| crystal | symmetry | functional | result |
|---|---|---|---|
| RbBaAs | Pnma | r²SCAN+rVV10 | energy above the ground-state hull 0.0 meV atom⁻¹; cohesive energy per atom 3.03 eV atom⁻¹; crystallographic density Dx 4.32 g/cm³ |
| Ru₂TiGe | Fm3̄m | r²SCAN | energy above the ground-state hull 0.0 meV atom⁻¹; cohesive energy per atom 6.05 eV atom⁻¹; crystallographic density Dx 9.73 g/cm³ |
| C₈H₁₂Br₄ | P2₁/c | r²SCAN+rVV10 | energy above the ground-state hull 98 meV atom⁻¹; cohesive energy per atom 4.08 eV atom⁻¹; crystallographic density Dx 2.52 g/cm³ |
| CH₆Br₃MnP | P1 | r²SCAN+rVV10 | energy above the ground-state hull 0.0 meV atom⁻¹; cohesive energy per atom 3.26 eV atom⁻¹; crystallographic density Dx 2.94 g/cm³ |
| Bi₄MnTe₇ | C2/m | r²SCAN+rVV10 | energy above the ground-state hull 40 meV atom⁻¹; cohesive energy per atom 2.88 eV atom⁻¹; crystallographic density Dx 7.36 g/cm³; formation energy per atom including spin-orbit coupling -0.210 eV atom⁻¹ |
| BaAgBiS₃ | P2₁/m | r²SCAN+rVV10 | energy above the ground-state hull 22 meV atom⁻¹; cohesive energy per atom 3.92 eV atom⁻¹; crystallographic density Dx 5.89 g/cm³; formation energy per atom including spin-orbit coupling -0.999 eV atom⁻¹ |
| Cs₂CeNp₃O₁₂ | R3̄m | r²SCAN | energy above the ground-state hull 3 meV atom⁻¹; cohesive energy per atom 5.93 eV atom⁻¹; crystallographic density Dx 6.30 g/cm³; formation energy per atom including spin-orbit coupling -3.065 eV atom⁻¹ |
| Li₃Y₃PaS₈ | R3̄m | r²SCAN | energy above the ground-state hull 30 meV atom⁻¹; cohesive energy per atom 5.19 eV atom⁻¹; crystallographic density Dx 3.85 g/cm³; formation energy per atom including spin-orbit coupling -2.052 eV atom⁻¹ |